DFT results

We ran DFT-PBEsol on Fr8Pd4SbP3 (space group No. 44) and found that its formation energy is -0.3 eV per atom.

When BaAg3Te3 (space group No. 176) is calculated with r²SCAN+rVV10, the states at the Fermi level is 0.60 per eV per atom.

When RbCoInCl6 (space group C2) is calculated with hybrid DFT (HSE06), the calculated band gap is 4.4 eV.

When the Pt3Re–a-ZrO2 interface is calculated with r²SCAN with HSE06 band edges (remark: a learned potential made the glass; doubtful), the hole barrier is 3.051 eV.

When Pt4Al (space group No. 87) is calculated with r²SCAN+rVV10, the volume is 15 Å³ per atom.

We ran DFT (r2SCAN) on the 197Au Mössbauer resonance in Heusler LuAu2In and found that its quadrupole splitting (Au) is 0.00 mm/s.

We ran r²SCAN+SOC on neutral antisite W on the In sublattice (13-fold site) in Ti4WIn3 (space group No. 123) (32 atoms per supercell, pure elements as reference) and found that its formation energy is 0.4 eV.

When SrBi2O4 (space group No. 166) is calculated with r²SCAN+rVV10 (remark: without LO-TO splitting), the highest zone-center phonon is 696 cm⁻¹.